Calculated properties

[DFT (r2SCAN)] cryolite-type Na3GaF6: rms displacement along one axis at 0 K (Na) = 0.067 Å, rms displacement along one axis at 0 K (Ga) = 0.039 Å, rms displacement along one axis at 0 K (F) = 0.067 Å
[r2SCAN+U] KLiUBr6 (P-31c): magnetisation = 0.073 T